DFT results

rhombohedral YZnAsO (R-3m, No. 166) by r²SCAN => total spin moment per formula unit 0.00 μB
trigonal Na2Ga2O(BO3)2 (P-31c, No. 163) by r²SCAN => magnetic moment 0.00 μB/formula unit
tetragonal CuMnTeO6 (P4_2nm, No. 102) by HSE => total magnetic moment per formula unit 2.00 μB
ScFeB2O6 (R-3) by GGA-PBEsol (remark: not the ground state) => total spin moment per formula unit 5.0 μB
Ca7GaRu16O48 (P-31m) by r²SCAN (remark: the magnetic order is undecided) => net magnetic moment per f.u. 0.00 μB
Cs2BaCl4 (I-42d) by r2SCAN+rVV10 => magnetic moment 0.00 μB/formula unit
chalcopyrite CuGaSe2 by HSE => total magnetic moment 0.00 μB/formula unit
tetragonal SrAu2Al2 (I4/mmm, No. 139) by r²SCAN => total spin moment 0.00 μB per formula unit